Compound  Space group  Case  Functional  Maximum PF/τ at 300 K [×10¹⁰ W/(m K² s)]  Maximum PF/τ at 600 K [×10¹⁰ W/(m K² s)]  Maximum PF/τ at 900 K [×10¹⁰ W/(m K² s)]
Ba2ScInS5  Cmc2_1, no. 36  negative charge carriers (e⁻)  r²SCAN with spin–orbit coupling  4.7  13  21